r²SCAN predicts that Cs2Mo3O9(SeO3) [P63] has a phonon entropy at 50 K of 61 J/(mol K), a phonon entropy at 100 K of 149 J/(mol K), a phonon entropy at 200 K of 304 J/(mol K), a phonon entropy at 298 K of 428 J/(mol K), a phonon entropy at 600 K of 695 J/(mol K) and a phonon entropy at 1000 K of 911 J/(mol K).

r²SCAN predicts that N3Sr2W [#2] has a phonon entropy at 50 K of 15.6 J/(mol K), a phonon entropy at 100 K of 50.4 J/(mol K), a phonon entropy at 200 K of 111.6 J/(mol K), a phonon entropy at 298 K of 156.6 J/(mol K), a phonon entropy at 600 K of 249.0 J/(mol K) and a phonon entropy at 1000 K of 322.2 J/(mol K).